Formula & Symmetry & Case & Functional & Remark & Result \\
\hline
Rb2CuBr7 & I4/mmm & - & DFT-HSE06 & - & calculated band-gap energy 1.10 eV \\
PS & P21/c & - & r2SCAN+rVV10 & - & number of 3p electrons per phosphorus atom in filled states 3.1; number of 3p electrons per sulfur atom in filled states 4.4; barycentre of the filled part of the S 3p band referenced to the valence band edge E_v -3.16 eV \\
zeta′-SnAu5 & - & In replacing Sn (In_Sn), 1 of 4 replaced & DFT-r2SCAN & - & average bond length at the dopant site (12 nearest neighbors) 2.949 Å; change in average atomic volume -0.350 % \\
VLiCl4 & P-1 & - & r2SCAN+U+rVV10 & - & principal component of the electric field gradient at the lithium site 0.072 ×10²¹ V/m²; EFG asymmetry parameter η at the Li site 0.42; Li quadrupolar coupling constant C_Q (absolute value) 0.070 MHz; frequency of the uppermost Li NQR line 0.036 MHz; principal component of the electric field gradient at the vanadium site -6.63 ×10²¹ V/m²; EFG asymmetry parameter η at the V site 0.93 \\
Mn3Co2O8 & Pmn21 & - & r2SCAN+U & - & 1D u_rms(Co) at 0 K 0.040 Å; 1D u_rms(Mn) at 0 K 0.035 Å; 1D u_rms(O) at 0 K 0.051 Å \\
BiK2IO6 & Fm-3m & - & DFT-HSE06 & - & calculated band-gap energy 2.17 eV \\
amorphous Si0.87Mg0.13O0.478N0.928 & - & - & r2SCAN+rVV10 & a learned potential made the glass & mean Born effective charge of magnesium 2.11 e; mean Born effective charge of nitrogen -2.29 e; mean Born effective charge of oxygen -1.98 e; mean Born effective charge of silicon 3.22 e \\
ReCs2FBr5 & I4mm & neutral Br vacancy (V_Br) (site 1 of 2), 36-atom supercell & DFT-r2SCAN & not the ground state & mean outward NN displacement Δr around the defect 0.029 Å; largest atomic shift in the host crystal 0.176 Å \\